DFT results

BEEF-vdW predicts that SrN3F (P21/m) has a me* of 1.41 m_0.